Calculated properties

Calculations on La$_{3}$AlSn (C2/m) with DFT-r2SCAN yield a distance to the convex hull of 78 meV per atom, a cohesive energy of 4.28 eV atom⁻¹, a total DOS at the Fermi energy of 0.55 per eV per atom, a bare Sommerfeld coefficient of 6.55 mJ/(mol K²), a mass density of 5.65 g/cm³ and a formation energy E$_{f}$ calculated with spin–orbit coupling (SOC) of -0.558 eV atom⁻¹. With DFT-r2SCAN, we obtain for BaSr$_{5}$ (C2/m) a distance to the convex hull of 0.0 meV per atom, a cohesive energy of 1.85 eV atom⁻¹, a total DOS at the Fermi energy of 0.50 per eV per atom, a bare Sommerfeld coefficient of 7.08 mJ/(mol K²) and a mass density of 2.75 g/cm³. Calculations on HfPd$_{6}$Zn (P4/mmm) with DFT-r2SCAN yield a distance to the convex hull of 15 meV per atom, a cohesive energy of 4.68 eV atom⁻¹, a total DOS at the Fermi energy of 0.61 per eV per atom, a bare Sommerfeld coefficient of 11.60 mJ/(mol K²), a mass density of 12.05 g/cm³ and a formation energy E$_{f}$ calculated with spin–orbit coupling (SOC) of -0.626 eV atom⁻¹. Calculations on Zr$_{3}$NiAl$_{2}$N (Fd$\bar{3}$m) with DFT-r2SCAN yield a distance to the convex hull of 0.0 meV per atom, a cohesive energy of 5.87 eV atom⁻¹, a total DOS at the Fermi energy of 0.27 per eV per atom, a bare Sommerfeld coefficient of 4.55 mJ/(mol K²) and a mass density of 6.12 g/cm³. Calculations on WCrAl (Pnma) with DFT-r2SCAN yield a distance to the convex hull of 123 meV per atom, a cohesive energy of 5.05 eV atom⁻¹, a total DOS at the Fermi energy of 0.09 per eV per atom, a bare Sommerfeld coefficient of 0.63 mJ/(mol K²), a mass density of 10.24 g/cm³ and a formation energy E$_{f}$ calculated with spin–orbit coupling (SOC) of -0.021 eV atom⁻¹. With DFT-r2SCAN, we obtain for Sc$_{6}$RuAs$_{2}$ (P$\bar{6}$2m) a distance to the convex hull of 18 meV per atom, a cohesive energy of 4.91 eV atom⁻¹, a total DOS at the Fermi energy of 0.69 per eV per atom, a bare Sommerfeld coefficient of 14.58 mJ/(mol K²) and a mass density of 4.77 g/cm³. Calculations on MnRh$_{4}$CuAl$_{2}$ (P4/mmm) with DFT-r2SCAN yield a distance to the convex hull of 10 meV per atom, a cohesive energy of 5.23 eV atom⁻¹, a total DOS at the Fermi energy of 0.54 per eV per atom, a bare Sommerfeld coefficient of 10.24 mJ/(mol K²) and a mass density of 9.16 g/cm³. Calculations on CaMgZn$_{2}$Ga$_{2}$ (P$\bar{3}$m1) with DFT-r2SCAN yield a distance to the convex hull of 44 meV per atom, a cohesive energy of 2.41 eV atom⁻¹, a total DOS at the Fermi energy of 0.29 per eV per atom, a bare Sommerfeld coefficient of 4.08 mJ/(mol K²) and a mass density of 4.82 g/cm³. Calculations on Ag8In4Ga (Pmm2) with DFT-r2SCAN yield a distance to the convex hull of 77 meV per atom, a cohesive energy of 2.70 eV atom⁻¹, a total DOS at the Fermi energy of 0.32 per eV per atom, a bare Sommerfeld coefficient of 9.8 mJ/(mol K²) and a mass density of 9.04 g/cm³. With DFT-r2SCAN, we obtain for ordered SrMg$_{0.5}$Zn$_{0.5}$ (P4/mmm) a distance to the convex hull of 75 meV per atom, a cohesive energy of 1.76 eV atom⁻¹, a total DOS at the Fermi energy of 0.80 per eV per atom, a bare Sommerfeld coefficient of 3.78 mJ/(mol K²) and a mass density of 3.33 g/cm³. Calculations on V$_{4}$C$_{2}$AsS (P$\bar{6}$m2) with DFT-r2SCAN yield a distance to the convex hull of 64 meV per atom, a cohesive energy of 5.70 eV atom⁻¹, a total DOS at the Fermi energy of 0.57 per eV per atom, a bare Sommerfeld coefficient of 10.64 mJ/(mol K²) and a mass density of 6.05 g/cm³. Calculations on Y$_{7}$Ru$_{6}$Sn$_{23}$ (P$\bar{3}$m1) with DFT-r2SCAN yield a distance to the convex hull of 0.0 meV per atom, a cohesive energy of 4.42 eV atom⁻¹, a total DOS at the Fermi energy of 0.38 per eV per atom, a bare Sommerfeld coefficient of 32.4 mJ/(mol K²), a mass density of 7.86 g/cm³ and a formation energy E$_{f}$ calculated with spin–orbit coupling (SOC) of -0.485 eV atom⁻¹. Calculations on La$_{5}$Sb$_{2}$ (C2/c) with r2SCAN+rVV10 yield a distance to the convex hull of 88 meV per atom, a cohesive energy of 4.67 eV atom⁻¹, a total DOS at the Fermi energy of 0.72 per eV per atom, a bare Sommerfeld coefficient of 11.97 mJ/(mol K²), a mass density of 6.45 g/cm³ and a formation energy E$_{f}$ calculated with spin–orbit coupling (SOC) of -0.849 eV atom⁻¹. With DFT-r2SCAN, we obtain for DyGe2Ru2 (I4/mmm) a distance to the convex hull of 0.0 meV per atom, a total DOS at the Fermi energy of 0.43 per eV per atom, a bare Sommerfeld coefficient of 5.10 mJ/(mol K²) and a mass density of 9.65 g/cm³. With r2SCAN+rVV10, we obtain for LaBi2Cu2O4Se2 (I4/mmm) a distance to the convex hull of 0.0 meV per atom, a cohesive energy of 4.66 eV atom⁻¹, a total DOS at the Fermi energy of 0.21 per eV per atom, a bare Sommerfeld coefficient of 5.5 mJ/(mol K²), a mass density of 7.86 g/cm³ and a formation energy E$_{f}$ calculated with spin–orbit coupling (SOC) of -1.456 eV atom⁻¹. Calculations on La$_{4}$Ni$_{3}$FeO$_{12}$ (P$\bar{1}$) with r2SCAN+U yield a distance to the convex hull of 2 meV per atom, a total DOS at the Fermi energy of 0.13 per eV per atom, a bare Sommerfeld coefficient of 6.0 mJ/(mol K²) and a mass density of 7.03 g/cm³. Calculations on Tc$_{3}$NiP$_{4}$ (Pm) with DFT-r2SCAN yield a distance to the convex hull of 0.0 meV per atom, a cohesive energy of 5.25 eV atom⁻¹, a total DOS at the Fermi energy of 0.23 per eV per atom, a bare Sommerfeld coefficient of 4.32 mJ/(mol K²) and a mass density of 7.47 g/cm³. With DFT-r2SCAN, we obtain for YbPuSi$_{2}$O$_{7}$ (C2) a distance to the convex hull of 0.0 meV per atom, a cohesive energy of 6.45 eV atom⁻¹, a total DOS at the Fermi energy of 0.90 per eV per atom, a bare Sommerfeld coefficient of 23.3 mJ/(mol K²), a mass density of 6.63 g/cm³ and a formation energy E$_{f}$ calculated with spin–orbit coupling (SOC) of -3.318 eV atom⁻¹. With DFT-r2SCAN, we obtain for LaPd$_{2}$Ga$_{5}$ (Immm) a distance to the convex hull of 54 meV per atom, a cohesive energy of 3.93 eV atom⁻¹, a total DOS at the Fermi energy of 0.29 per eV per atom, a bare Sommerfeld coefficient of 5.44 mJ/(mol K²) and a mass density of 7.87 g/cm³. With DFT-r2SCAN, we obtain for Ti4In3 (P6/mmm) a distance to the convex hull of 170 meV per atom, a cohesive energy of 3.78 eV atom⁻¹, a total DOS at the Fermi energy of 0.45 per eV per atom, a bare Sommerfeld coefficient of 7.35 mJ/(mol K²) and a mass density of 6.66 g/cm³. Calculations on Eu$_{2}$RhH$_{7}$ (C2/c) with DFT-r2SCAN yield a distance to the convex hull of 0.0 meV per atom, a cohesive energy of 3.23 eV atom⁻¹, a total DOS at the Fermi energy of 0.11 per eV per atom, a bare Sommerfeld coefficient of 2.5 mJ/(mol K²) and a mass density of 6.15 g/cm³. Calculations on AuGeTe (P1) with r2SCAN+rVV10 yield a distance to the convex hull of 115 meV per atom, a cohesive energy of 3.40 eV atom⁻¹, a total DOS at the Fermi energy of 0.03 per eV per atom, a bare Sommerfeld coefficient of 0.24 mJ/(mol K²), a mass density of 8.24 g/cm³ and a formation energy E$_{f}$ calculated with spin–orbit coupling (SOC) of 0.068 eV atom⁻¹. Calculations on Mo$_{8}$Mn (I4/mmm) with DFT-r2SCAN yield a distance to the convex hull of 47 meV per atom, a cohesive energy of 5.32 eV atom⁻¹, a total DOS at the Fermi energy of 0.65 per eV per atom, a bare Sommerfeld coefficient of 13.77 mJ/(mol K²) and a mass density of 9.84 g/cm³. With r2SCAN+rVV10, we obtain for Cs2In2Cl5 (Imma) a distance to the convex hull of 90 meV per atom, a cohesive energy of 3.18 eV atom⁻¹, a total DOS at the Fermi energy of 0.10 per eV per atom, a bare Sommerfeld coefficient of 2.07 mJ/(mol K²) and a mass density of 3.61 g/cm³. Calculations on Sr$_{2}$Ir$_{3}$AuGe$_{4}$ (P$\bar{4}$m2) with DFT-r2SCAN yield a distance to the convex hull of 110 meV per atom, a cohesive energy of 4.95 eV atom⁻¹, a total DOS at the Fermi energy of 0.59 per eV per atom, a bare Sommerfeld coefficient of 13.8 mJ/(mol K²), a mass density of 10.6 g/cm³ and a formation energy E$_{f}$ calculated with spin–orbit coupling (SOC) of -0.555 eV atom⁻¹. With DFT-r2SCAN, we obtain for Zr4Ir12B15 (P-1) a distance to the convex hull of 0.0 meV per atom, a cohesive energy of 7.08 eV atom⁻¹, a total DOS at the Fermi energy of 0.18 per eV per atom, a bare Sommerfeld coefficient of 12.7 mJ/(mol K²), a mass density of 13.52 g/cm³ and a formation energy E$_{f}$ calculated with spin–orbit coupling (SOC) of -0.575 eV atom⁻¹. Calculations on CaGa$_{2}$Ge$_{2}$ (P$\bar{3}$m1) with DFT-r2SCAN yield a distance to the convex hull of 35 meV per atom, a cohesive energy of 3.48 eV atom⁻¹, a total DOS at the Fermi energy of 0.14 per eV per atom, a bare Sommerfeld coefficient of 1.70 mJ/(mol K²) and a mass density of 4.98 g/cm³. With DFT-r2SCAN, we obtain for UOs4P12 (Im-3) a distance to the convex hull of 0.0 meV per atom, a cohesive energy of 5.27 eV atom⁻¹, a total DOS at the Fermi energy of 0.04 per eV per atom, a bare Sommerfeld coefficient of 1.5 mJ/(mol K²), a mass density of 8.62 g/cm³ and a formation energy E$_{f}$ calculated with spin–orbit coupling (SOC) of -0.639 eV atom⁻¹. Calculations on Ruddlesden–Popper La4Co3O10 (P21/c) with DFT-r2SCAN yield a distance to the convex hull of 4 meV per atom, a cohesive energy of 6.16 eV atom⁻¹, a total DOS at the Fermi energy of 0.06 per eV per atom, a bare Sommerfeld coefficient of 2.5 mJ/(mol K²) and a mass density of 7.11 g/cm³. Calculations on Sc$_{8}$CAs$_{3}$Se$_{4}$ (R$\bar{3}$m) with DFT-r2SCAN yield a distance to the convex hull of 31 meV per atom, a cohesive energy of 5.30 eV atom⁻¹, a total DOS at the Fermi energy of 0.39 per eV per atom, a bare Sommerfeld coefficient of 14.7 mJ/(mol K²) and a mass density of 4.85 g/cm³. With DFT-r2SCAN, we obtain for BaMg$_{3}$Ga$_{2}$ (C2/m) a distance to the convex hull of 9 meV per atom, a cohesive energy of 2.46 eV atom⁻¹, a total DOS at the Fermi energy of 0.43 per eV per atom, a bare Sommerfeld coefficient of 6.12 mJ/(mol K²) and a mass density of 3.78 g/cm³. With DFT-r2SCAN, we obtain for LaRh$_{3}$P (I4mm) a distance to the convex hull of 0.0 meV per atom, a cohesive energy of 5.71 eV atom⁻¹, a total DOS at the Fermi energy of 0.50 per eV per atom, a bare Sommerfeld coefficient of 5.95 mJ/(mol K²) and a mass density of 9.18 g/cm³.